Formula  Symmetry  Theory  Result
Ga5N2P3  R3m  BEEF-vdW  unit cell volume (hexagonal axes) 518.5 Å³; number of atoms in the cell 30
AuNi6Pt  P4/mmm  SevenNet-0 (machine-learned potential)  unit cell volume (8 atoms) 99.14 Å³; volume per atom 12.39 Å³
PtK3H5  P4/mbm  DFT-r2SCAN  unit cell volume 309.4 Å³; number of atoms in the cell 18
VFePt2  P4/mmm  PET-OMat-S (machine-learned potential)  unit cell volume 55.81 Å³; number of atoms in the cell 4
Pr4Ga2O9  P21/c  DFT-r2SCAN  unit cell volume 959.4 Å³; number of atoms in the cell 60
Li2TaNbO6  R3  MACE-MPA-0 (machine-learned potential)  unit cell volume (hexagonal axes) 350.7 Å³; number of atoms in the cell 30; volume per atom 11.69 Å³
RhSiTe3  R-3  r2SCAN+rVV10  unit cell volume (hexagonal axes, 30 atoms) 793.8 Å³; volume per atom 26.46 Å³
Hf3Zr2Pt3  P63/mcm  DFT-r2SCAN  unit cell volume 311.4 Å³; number of atoms in the cell 16
ZnSbO2Br  Cmcm  r2SCAN+D4  unit cell volume (20 atoms) 448.6 Å³; volume per atom 22.43 Å³
TaNa3Se4  I-42m  DFT-r2SCAN  unit cell volume 512.4 Å³; number of formula units Z 2
Mn2Ac2O7  Cmcm  DFT-r2SCAN  unit cell volume 542.5 Å³; number of atoms in the cell 44; volume per atom 12.33 Å³
V6BaO11  P6_3/mmc  MS2  unit cell volume 388.8 Å³; number of atoms in the cell 36